With HSE06 hybrid DFT, we obtain for tetragonal ZrTaN (P4/nmm) a cell volume V (6 atoms) of 86.17 Å³ and a volume per atom of 14.36 Å³. With TM, we obtain for CuAu-I-type MnPd a cell volume V of 28.79 Å³, a number of atoms in the cell of 2 and a volume per atom of 14.40 Å³. With MACE-MPA-0 (machine-learned potential), we obtain for orthorhombic Sc₂Se₂Te (Immm) a cell volume V of 272.7 Å³, a number of formula units Z of 2 and a volume per atom of 27.27 Å³. With PBE+D3(BJ), we obtain for orthorhombic SnO (Cmc2₁) a cell volume V of 280.3 Å³ and a number of formula units Z of 8. With r²SCAN+rVV10, we obtain for BaHfF6 (Pmma) a cell volume V of 213.0 Å³ and a number of atoms in the cell of 16. Calculations on monoclinic In₂Al₄Ga₂As₅N₃ (Pm) with PET-MAD-S 1.6 (machine-learned potential) yield a cell volume V of 298.6 Å³ and a number of formula units Z of 1. With optB86b-vdW, we obtain for WSTe (P-6m2) a cell volume V (Z = 2) of 128.4 Å³. Calculations on orthorhombic CdHg₃S₂Te₂ (Cmm2) with GGA-PBE yield a cell volume V of 504.8 Å³ and a number of atoms in the cell of 16.